Computed values

According to r2SCAN, CaY2Ni (space group P4/mmm) has a cell volume of 112.2 Å³, a number of formula units Z of 1 and a volume per atom of 28.04 Å³.
According to PET-MAD-S 1.6 (machine-learned potential), cubic perovskite MgTlF₃ has a cell volume of 67.66 Å³, a number of atoms in the cell of 5 and a volume per atom of 13.53 Å³.
At the PET-OMat-S (machine-learned potential) level, CaZn3V2O8 (space group R-3m) shows a cell volume (hexagonal axes) of 491.0 Å³, a number of formula units Z of 3 and a volume per atom of 11.69 Å³.
According to optB88-vdW, rhombohedral GaSc₃O₆ (gallium scandium oxide) (space group R3, no. 146) has a cell volume (hexagonal axes) of 341.0 Å³ and a number of formula units Z of 3.
At the MACE-MPA-0 (machine-learned potential) level, wurtzite beryllium telluride shows a cell volume (4 atoms) of 93.49 Å³.
At the r2SCAN level, Sr2HgUO6 (space group R-3m) shows a cell volume (hexagonal axes, Z = 3) of 494.1 Å³ and a volume per atom of 16.47 Å³.
According to r2SCAN, tetragonal La₂SmO₄I (space group P4/mmm, no. 123) has a cell volume of 162.7 Å³ and a number of atoms in the cell of 8.
According to rVV10, monoclinic Ge₂Si₃C₃ (space group Pm, no. 6) has a cell volume of 109.3 Å³, a number of formula units Z of 1 and a volume per atom of 13.66 Å³.
At the PET-OMat-S (machine-learned potential) level, tetragonal Sc₂GaSi₂ (scandium gallium silicide) (space group P4/mbm, no. 127) shows a cell volume of 176.1 Å³, a number of formula units Z of 2 and a volume per atom of 17.61 Å³.
At the rVV10 level, triclinic I₈BrCl₃ (space group P1, no. 1) shows a cell volume (Z = 1) of 468.5 Å³ and a volume per atom of 39.04 Å³.
According to PBE, rhombohedral Li₂TaNbO₆ (lithium tantalum niobium oxide) (space group R3, no. 146) has a cell volume (hexagonal axes, 30 atoms) of 325.5 Å³ and a volume per atom of 10.85 Å³.
At the PBEsol level, trigonal RbNaAg₂Se₂ (rubidium sodium silver selenide) (space group P3̄m1, no. 164) shows a cell volume of 149.6 Å³ and a number of formula units Z of 1.
At the HSE06 level, cubic Au₄In₇Pd intermetallic (space group P4̄3m, no. 215) shows a cell volume of 276.1 Å³, a number of formula units Z of 1 and a volume per atom of 23.01 Å³.
According to r2SCAN, L21 ScAg₂In has a cell volume (16 atoms) of 306.2 Å³.
At the r2SCAN level, cubic LiLaHfTiO₆ (space group F4̄3m, no. 216) shows a cell volume of 499.0 Å³, a number of formula units Z of 4 and a volume per atom of 12.47 Å³.
According to r2SCAN, K2Pb2Si2O7 (space group P-3m1) has a cell volume (13 atoms) of 211.4 Å³.
According to r2SCAN, monoclinic NiFe₅B₁₆N₁₆S₆ (space group C2, no. 5) has a cell volume of 1128 Å³ and a number of formula units Z of 2.
At the PBEsol level, tetragonal SrTiO3 (space group I4/mcm) shows a cell volume of 235.1 Å³, a number of atoms in the cell of 20 and a volume per atom of 11.76 Å³.
According to PET-MAD-S 1.6 (machine-learned potential), tetragonal MgCdSi₂As₄ (space group I4̄, no. 82) has a cell volume (16 atoms) of 379.1 Å³.
According to r2SCAN, orthorhombic Ba₂RuN₃ (barium ruthenium nitride) (space group Cmce, no. 64) has a cell volume of 909.1 Å³, a number of atoms in the cell of 48 and a volume per atom of 18.94 Å³.
According to r2SCAN+D3(BJ)-ATM, Li2InAlSe3S (space group Cm) has a cell volume of 370.5 Å³ and a number of formula units Z of 2.
According to MACE-MPA-0 (machine-learned potential), NiIn2S4 (space group Fd-3m) (remark: not the ground state) has a cell volume (56 atoms) of 1161 Å³ and a volume per atom of 20.73 Å³.
At the PBE level, diamond-cubic Ge (space group Fd-3m) shows a cell volume of 191.0 Å³ and a number of atoms in the cell of 8.
At the r2SCAN level, rhombohedral Ra₄BiP₃H₄ (space group R3m, no. 160) shows a cell volume (hexagonal axes) of 1054 Å³ and a number of formula units Z of 3.